formula, symmetry, system, functional, remark, conduction band minimum below the vacuum level [eV], observed
thenardite (Na2SO4), Fddd, "(001) surface, ending in 2 O over Na2S, from the bulk band edges", r2SCAN, -, 1.5, -
10H-ZnS, P63mc, "(11-20) surface, ending in ZnS over ZnS, from the bulk band edges", HSE06, -, 3.4, ZnS (phase not stated): surface electron affinity = 3.82 eV (300 K)
ordered Ba0.875Sr0.125TiO3(1 0 0) surface, "I4mm, no. 107", "terminated by a half-occupied layer of Ti8O16, with Ba7SrO8 beneath, from the bulk band edges", HSE06, -, 2.8, -
BaCu2Si2O7(0 1 1) surface, "Pnma, no. 62", "O-terminated, with O and Si beneath, from the bulk band edges", r2SCAN, -, 4.5, -
RbFeP2O7, P21/c, "(001) surface, ending in half a plane of O over half a plane of O and Rb, from the bulk band edges", HSE06, -, 4.6, -
Cs5H4Br, C2/m, "(110) surface, 13.0 Å film", BEEF-vdW, -, 1.6, -
silver(I) tetrafluoroborate(0 0 1) surface, "Pnma, no. 62", "F-terminated, with F and Ag beneath, from the bulk band edges", HSE06, -, 3.6, -
InGaSe3, P21/m, "sheet, 1 layer", rVV10, doubtful, 4.8, -
rock-salt terbium mononitride(1 0 0) surface, -, "TbN-terminated, with TbN beneath, from the bulk band edges", HSE06, 4f levels left out, 2.9, -
SnP4O12(0 1 0) surface, "Pbcn, no. 60", "SnP2O4-terminated, with 2 O beneath, from the bulk band edges", HSE06, -, 3.9, -
strontium iron tantalum oxide Sr2FeTaO6, "P21/c, no. 14", "(0 1 0) surface, terminated by a half-occupied layer of O, with a half-occupied layer of O and Sr2FeTaO2 beneath, from the bulk band edges", r2SCAN+U, -, 4.0, -
barium thallium arsenide BaTlAs, "P3m1, no. 156", "(11-20) surface, 11.5 Å film", MGGAC, -, 2.7, -